First-principles data

We ran HSE06 with spin–orbit coupling on electrons in In2Te2S in Imm2 and found that its maximum PF/τ at 300 K with a Seebeck coefficient of at least 100 μV/K in magnitude is 1.6 ×10¹⁰ W/(m K² s) and its maximum PF/τ at 600 K with a Seebeck coefficient of at least 100 μV/K in magnitude is 35 ×10¹⁰ W/(m K² s).
When Sn vacancy in Sr2Sn in Pnma (in the growth that favours it most) is calculated with r²SCAN with HSE06 band edges (remark: further charges may be stable), the formation energy (EF = Eg/2) is 0.50 eV.
We ran DFT-r2SCAN on Ir-193 Mossbauer data on hexagonal Ir3Si2Sr in P6/mmm, No. 191 and found that its δ(Ir) relative to metallic Ir is -0.17 mm/s.
We ran DFT-r2SCAN on trigonal Ta2Si (ditantalum silicide) in P-3m1, No. 164 (remark: without LO-TO splitting) and found that its maximum zone-center phonon frequency (no LO-TO splitting) is 429 cm-1.
When monoclinic P2Sb in C2/m, No. 12 is calculated with r²SCAN+rVV10, the principal component of the electric field gradient at the antimony site is -12.6 ×10²¹ V/m², the EFG asymmetry parameter η at the Sb site is 0.03, the magnitude of CQ(Sb) is 165 MHz and the highest pure quadrupole resonance frequency of antimony is 49.6 MHz.
We ran DFT-PBEsol on orthorhombic Co2FeSn3 in Cmmm, No. 65 and found that its max. atomic moment is 1.78 μB, its saturation magnetisation μ_0M_s is 0.00 T, its magnitude of the spin polarization at the Fermi level is 0.00 % and its ferromagnetic stabilization energy relative to the lowest competing magnetic order is -29 meV per magnetic atom.
We ran r²SCAN+rVV10 on rhombohedral AsLa2Se in R-3m, No. 166 and found that its magnitude of CQ(As) is 8.23 MHz, its highest pure quadrupole resonance frequency of arsenic is 4.11 MHz, its principal component of the electric field gradient at the selenium site is -1.17 ×10²¹ V/m² and its EFG asymmetry parameter η at the Se site is 0.00.
When orthorhombic CaCoO4Sn in Imma, No. 74 is calculated with r²SCAN+U and HSE06, the static εr is 10.
When monoclinic CoLa3Zn in C2/m, No. 12 is calculated with DFT-r2SCAN, the unscreened free-electron (Drude) plasma energy is 2.24 eV, the lowest principal unscreened plasma frequency is 1.93 eV, the lowest volume plasmon energy Ep is 11.64 eV, the plasmonic quality factor −ε1/ε2 at 633 nm is 0.13, the αs (opaque sample) is 37 % and the visible light transmittance of a 10 nm film is 20 %.
When an Al monovacancy next to H at an interstitial site in cubic aluminum arsenide is calculated with DFT-HSE06 (remark: v_Al–H_i can rearrange into a lower defect; v_Al(+1) can rearrange into a lower defect; v_Al can rearrange into a lower defect), the pairing energy for Fermi level at the valence band maximum (> 0 is attractive) is 1.25 eV.
We ran r²SCAN+rVV10 on non-crystalline 71SiO2-16.1Y2O3-12.9Al2O3 (mol%) (remark: a learned potential made the glass) and found that its material density is 3.263 g/cm^3, its E is 87.163 GPa, its avg. CN of cations is 4.701, its mean bond distance is 1.900 Å and its E_form is -3.230 eV/atom.
We ran DD-RSH-CAM on Al at the Zn position in monoclinic HgTe3Zn2 in Cc, No. 9 (on the 4a site, fractional coordinates 0.0, 0.42, 0.0) and found that its transition level ε(1+/0) measured from the VBM is 1.79 eV and its transition level ε(1+/0) measured down from the CBM is 0.00 eV.
We ran r²SCAN with HSE06 band edges on Ge at the As position in rhombohedral B6As (boron subarsenide) in R-3m, No. 166 (at the chemical potential limit most favorable to the defect) (remark: further charges may be stable) and found that its formation energy (EF = Eg/2) is -0.04 eV.
When non-crystalline Si0.55B0.45O0.944N0.554 is calculated with r²SCAN+rVV10 (remark: a learned potential made the glass), the material density is 2.323 g/cm^3, the E is 93.579 GPa, the avg. CN of cations is 3.531, the mean bond distance is 1.573 Å and the E_form is -2.033 eV/atom.
We ran DFT-HSE06 on orthorhombic AgBiBr2S in Cmcm, No. 63 and found that its calculated minimum direct energy gap is 1.35 eV, its calculated band gap with SOC is 1.00 eV and its calculated direct band gap with SOC is 1.00 eV.
We ran DFT-r2SCAN on Ca2RhGe2 in C2/m and found that its L* is 73, its CIELAB a* is 0.00, its b* is 1 and its CIE 1976 a,b chroma is 1.